trigonal In$_2$CuCo$_3$ (P3m1, No. 156), 4.5 GPa / PBEsol+DMFT / long-time d-shell moment in the paramagnet (maximum over sites) 0.944 Bohr magnetons / instantaneous d-shell moment (maximum over sites) 1.603 Bohr magnetons / quasiparticle mass enhancement factor m*/m$_b$ 2.482
monoclinic Ru$_5$Ge (P2/m, No. 10) / PBEsol+DMFT / long-time d-shell moment in the paramagnet (maximum over sites) 0.241 Bohr magnetons / instantaneous d-shell moment (maximum over sites) 1.581 Bohr magnetons / quasiparticle mass enhancement factor m*/m$_b$ 1.232
A15 IrTi$_3$, uniaxial strain ε = +1.5% along [110] / PBEsol+DMFT / long-time d-shell moment in the paramagnet (maximum over sites) 0.198 Bohr magnetons / instantaneous d-shell moment (maximum over sites) 1.633 Bohr magnetons / quasiparticle mass enhancement factor m*/m$_b$ 1.178
tetragonal NiPrO$_2$ (P4/mmm, No. 123) / PBEsol+DMFT / long-time d-shell moment in the paramagnet (maximum over sites) 0.730 Bohr magnetons / instantaneous d-shell moment (maximum over sites) 1.077 Bohr magnetons